Calculated properties

* PdCuAsS (P4/nmm, tetragonal): PBEsol elastic constant C44 6.69 GPa, Poisson's ratio (Hill average) 0.432, longitudinal speed of sound in a polycrystal 4.073 km/s, transverse speed of sound in a polycrystal 1.413 km/s, elastic Debye temperature 175.7 K
* CrNi5 (F-43m, cubic): PBEsol (remark: not the ground state) elastic constant C44 111.1 GPa, largest spin moment on one atom 1.994 μB, Poisson's ratio (Hill average) 0.285, longitudinal speed of sound in a polycrystal 6.090 km/s, transverse speed of sound in a polycrystal 3.342 km/s, elastic Debye temperature 498.9 K
* Mn2Ir3Zn (P4/mmm, tetragonal): MACE-MPA-0 (machine-learned potential) (remark: not the ground state) elastic constant C44 125.1 GPa, Poisson's ratio (Hill average) 0.303, longitudinal speed of sound in a polycrystal 4.516 km/s, transverse speed of sound in a polycrystal 2.401 km/s, elastic Debye temperature 333.1 K
* RbScTe2 (P6_3/mmc, hexagonal): PET-MAD-S 1.6 (machine-learned potential) elastic constant C44 20.95 GPa, Poisson's ratio (Hill average) 0.236, longitudinal speed of sound in a polycrystal 3.580 km/s, transverse speed of sound in a polycrystal 2.103 km/s, elastic Debye temperature 213.8 K
* RuZn2Ga (P63/mmc): PET-OMat-S (machine-learned potential) elastic constant C44 29.72 GPa, Poisson's ratio (Hill average) 0.362, longitudinal speed of sound in a polycrystal 4.391 km/s, transverse speed of sound in a polycrystal 2.040 km/s, elastic Debye temperature 273.0 K
* Nb4VMo (P-3m1, trigonal): MACE-MPA-0 (machine-learned potential) elastic constant C44 65.21 GPa, Poisson's ratio (Hill average) 0.414, longitudinal speed of sound in a polycrystal 5.228 km/s, transverse speed of sound in a polycrystal 2.001 km/s, elastic Debye temperature 262.5 K
* Mg2CuAl (P4mm, tetragonal): MACE-MPA-0 (machine-learned potential) elastic constant C44 30.52 GPa, Poisson's ratio (Hill average) 0.296, longitudinal speed of sound in a polycrystal 5.190 km/s, transverse speed of sound in a polycrystal 2.794 km/s, elastic Debye temperature 357.3 K
* AgLa3Y2 (P4/mmm, tetragonal): SevenNet-0 (machine-learned potential) elastic constant C44 3.69 GPa, Poisson's ratio (Hill average) 0.433, longitudinal speed of sound in a polycrystal 2.730 km/s, transverse speed of sound in a polycrystal 0.940 km/s, elastic Debye temperature 99.10 K
* W2MoCr (Fm-3m, cubic): r2SCAN elastic constant C44 123.1 GPa, Poisson's ratio (Hill average) 0.292, longitudinal speed of sound in a polycrystal 5.790 km/s, transverse speed of sound in a polycrystal 3.140 km/s, elastic Debye temperature 425.1 K
* Sr2UMgO6 (Fm-3m, cubic): PBEsol+U elastic constant C44 54.47 GPa, Poisson's ratio (Hill average) 0.295, longitudinal speed of sound in a polycrystal 5.532 km/s, transverse speed of sound in a polycrystal 2.985 km/s, elastic Debye temperature 413.5 K
* Ti5V2 (I4/mmm, tetragonal): PET-OMat-S (machine-learned potential) elastic constant C44 12.49 GPa, Poisson's ratio (Hill average) 0.429, longitudinal speed of sound in a polycrystal 5.092 km/s, transverse speed of sound in a polycrystal 1.790 km/s, elastic Debye temperature 239.1 K
* La2AsSe (P4/mmm): SevenNet-0 (machine-learned potential) elastic constant C44 13.97 GPa, Poisson's ratio (Hill average) 0.342, longitudinal speed of sound in a polycrystal 4.049 km/s, transverse speed of sound in a polycrystal 1.983 km/s, elastic Debye temperature 216.3 K
* Fe2CoGe (P4/mmm): r2SCAN (remark: doubtful) elastic constant C44 89.79 GPa, orbital moment of the most magnetic element 0.045 μB, Poisson's ratio (Hill average) 0.293
* Pd3Cu2 (R-3m, rhombohedral): MACE-MPA-0 (machine-learned potential) elastic constant C44 48.31 GPa, Poisson's ratio (Hill average) 0.336, longitudinal speed of sound in a polycrystal 4.523 km/s, transverse speed of sound in a polycrystal 2.246 km/s, elastic Debye temperature 309.6 K
* In3PAsSb (P3m1): LDA elastic constant C44 23.31 GPa, Poisson's ratio (Hill average) 0.308, Vickers hardness (empirical estimate) 3.848 GPa, longitudinal speed of sound in a polycrystal 4.047 km/s, transverse speed of sound in a polycrystal 2.133 km/s, elastic Debye temperature 233.1 K
* YBiTe (P4/nmm, tetragonal): PET-OMat-S (machine-learned potential) elastic constant C44 20.48 GPa, Poisson's ratio (Hill average) 0.283, longitudinal speed of sound in a polycrystal 3.340 km/s, transverse speed of sound in a polycrystal 1.839 km/s, elastic Debye temperature 195.8 K